At the r2SCAN with the gap of HSE06, with independent particles level, monoclinic TiSnWO6 (space group P21/c, No. 14) shows an extinction coefficient k of the film at 532 nm of 0.26 and a n (film, λ = 532 nm) of 3.03.